Task: estimate the r2SCAN+U result for zinc molybdenum fluoride (ZnMoF5) (P21/c).
Answer: mh* (∥ c) 4.1 m_0 and mh* along b 47 m_0

Q: What does PBEsol+D3(BJ) give for nitrogen-site silicon in As1 Ga1 In1 N1 (Pmc21) (1 of 8 replaced) (remark: doubtful: it includes the strain energy of another functional's geometry)?
A: The substitutional energy is 2.08 eV.

Task: estimate the PET-OMat-S (machine-learned potential) result for intermetallic TaPt2Al3 (P4/mmm).
Answer: average volume per atom 15.4 Å³/atom

Task: estimate the r2SCAN+rVV10 result for lanthanum magnesium arsenide (LaMg3As3) (P63/mmc).
Answer: band center ε_4p − E_VBM of occupied As states -1.73 eV

Q: What does r2SCAN+U give for Co3 Cu1 O16 P4 (Pm)?
A: The average on-site IFC (Cu) is 350 N/m, the average on-site IFC (Co) is 273 N/m, the average on-site IFC (P) is 903 N/m and the average on-site IFC (O) is 338 N/m.

Q: What does r2SCAN+rVV10 give for platinum telluride (PtTe) (R-3m)?
A: The Δa/a (%) per 1% ΔV/V is 0.13 and the percentage change in lattice constant c for a volume change of 1% is 0.74.

Task: estimate the DFT (r2SCAN) result for zirconium niobium carbide (ZrNbC2) (R-3m).
Answer: elastic constant C11 526 GPa, elastic constant C12 133 GPa, elastic constant C13 154 GPa, elastic constant C33 511 GPa, elastic constant C44 213 GPa and elastic constant C14 25.6 GPa

Task: estimate the DFT (r2SCAN) result for T′-Pr2CuO4 (I4/mmm).
Answer: net magnetic moment excluding 4f moments 0.00 μB per formula unit

Q: What does r2SCAN+rVV10 shifted to the HSE06 gap give for Cl6 Hg3 S2 Zr1 (P21/c)?
A: The n (λ = 589 nm, E nearly ⊥ bc) is 2.14, the RI at 589 nm (9° from the c axis) is 2.26 and the RI at 589 nm (along b) is 2.28.

Q: What does r2SCAN with spin–orbit coupling give for YRh3C (Pm-3m) (remark: The undoped crystal's own electrons and holes change the coefficient by 10 μV/K or more up to 10²⁰ per cm³ at 300 K, up to 10²¹ at 600 K and up to 10²¹ at 900 K, and the second set's often at heavier doping and lower temperature too. Those values, of which some even have their sign reversed, hang on the overlap, and on giving electrons and holes the same relaxation time. r2SCAN can close a real gap. HSE06 gives these bands no gap)?
A: The undoped Seebeck coefficient α at 300 K (scattering rate ∝ DOS) is 11 μV/K, the undoped Seebeck coefficient α at 600 K (scattering rate ∝ DOS) is 29 μV/K and the undoped Seebeck coefficient α at 900 K (scattering rate ∝ DOS) is 24 μV/K.

Task: estimate the DFT (r2SCAN) result for erbium ruthenium silicide (Er3Ru4Si12) (Cmce).
Answer: avg. Bader vol. (Er) 14.7 Å³, avg. Bader vol. (Ru) 18.9 Å³ and avg. Bader vol. (Si) 15.0 Å³

Task: estimate the DFT (r2SCAN) result for Mo5N6 (P63/mcm) (remark: metallic, and in good metals electrons carry most of the heat).
Answer: ratio of bulk modulus to shear modulus 1.47, longitudinal acoustic velocity 8.69 km/s, shear wave velocity 5.19 km/s, vm 5.75 km/s, Debye characteristic temperature 783 K and κph,min 2.2 W m-1 K-1

Task: estimate the DFT (r2SCAN) result for SrPtGeSi (Cmcm) (remark: metallic, and in good metals electrons carry most of the heat).
Answer: ratio of bulk modulus to shear modulus 2.14, longitudinal acoustic velocity 4.37 km/s, shear wave velocity 2.34 km/s, vm 2.62 km/s, Debye characteristic temperature 284 K and κph,min 0.67 W m-1 K-1

Q: What does DFT (r2SCAN) give for intermetallic MnGa (R-3m)?
A: The d ln M/d ln V is 0.97 and the incompressibility K is 80.8 GPa.

Q: What does DFT (r2SCAN) give for CrNiPt2 (I4/mmm)?
A: The chromium electric field gradient (Vzz) is 1.57 ×10²¹ V/m², the absolute value of the nuclear quadrupole coupling constant of chromium is 5.71 MHz and the Cr NQR frequency ν_NQR (highest line) is 2.85 MHz.

Q: What does WC give for intermetallic MoRh2Cu (Pmmm)?
A: The computed band gap Eg is 0.00 eV.

Task: estimate the DFT (r2SCAN) result for Y12Rh6Bi (Im-3).
Answer: mass per unit volume 6.40 g cm⁻³

Task: estimate the r2SCAN+rVV10 result for rubidium praseodymium neodymium telluride (Rb3PrNd2Te6) (C2/m).
Answer: conduction-band effective mass 0.49 m_0

Task: estimate the DFT (r2SCAN) result for intermetallic Mg3TaIr4 (P4/mmm).
Answer: tantalum electric field gradient (Vzz) -3.91 ×10²¹ V/m², asymmetry parameter of the electric field gradient at Ta 0.00, absolute value of the nuclear quadrupole coupling constant of tantalum 300 MHz and Ta NQR frequency ν_NQR (highest line) 64.3 MHz

Q: What does DFT (r2SCAN) give for barium strontium niobium oxide (BaSr2NbO5) (Immm)?
A: The average niobium spin moment with its induced spin polarisation included is 0.90 μB.

Task: estimate the DFT (r2SCAN) result for intermetallic Ba3Pd4Zn7 (C2/m).
Answer: spectral extent of optical hyperbolicity 0.00 eV and average interband ε₂ between 800 and 2500 nm 38

Q: What does r2SCAN+rVV10 give for Fm-3m Pt(111) on P21 Te2O5(001)?
A: The shortest interatomic distance across the interface is 2.06 Å and the dipole potential step across the interface is -0.23 eV.

Task: estimate the DFT (PBEsol) result for MgZn4O5 (Immm) (+2% biaxial strain in the (001) plane, other dimensions held) (remark: doubtful).
Answer: hole effective mass (harmonic mean over directions) 0.894 m_0

Q: What does DFT (PBEsol) give for C1 In2 N1 Ti4(0001) surface (P-3m1)?
A: The surface energy is 1.99 J m⁻².

Q: What does revPBE give for yttrium nickel silicide (YNiSi3) (Cmmm)?
A: The E_form is -0.67 eV/atom.

Task: estimate the r2SCAN with spin–orbit coupling result for electrons as charge carriers in Al1 B1 Ca1 O4 (Ccc2).
Answer: thermopower S with 1e+18 carriers/cm³ at 600 K -502 μV/K, thermopower S with 1e+19 carriers/cm³ at 600 K -306 μV/K and thermopower S with 1e+20 carriers/cm³ at 600 K -130 μV/K

Q: What does DFT (r2SCAN) give for strontium ruthenium tin boride (SrRu2Sn2B) (P4/mmm)?
A: The computed fundamental gap including spin–orbit effects is 0.00 eV.

Q: What does r2SCAN+rVV10 give for the (110) surface of La5Au2As (Pbam)?
A: The surface energy is 0.91 J m⁻².

Q: What does DFT (r2SCAN) give for a random alloy of Ta0.733W0.267B (Cmcm)?
A: The E_form is -0.75 eV/atom.

Q: What does DFT (r2SCAN) give for Ca5Si3 on Si(111), with segregated Zn?
A: The specific interfacial energy is 0.36 J m⁻².

Q: What does DFT (r2SCAN) give for ThPdIn (P-62m)?
A: The real relative permittivity (n² − k²) at 633 nm is -0.57 and the imaginary dielectric function ε2(633 nm) is 27.

Q: What does DFT (r2SCAN) give for Cu1 F1 O2 Sr2 (R-3m)?
A: The slope of Eg versus pressure is 70.3 meV/GPa, the computed band-gap deformation potential dE_g/d ln V is -4.03 eV, the computed change in the smallest direct energy gap per unit volumetric strain is -4.53 eV and the incompressibility K is 57.3 GPa.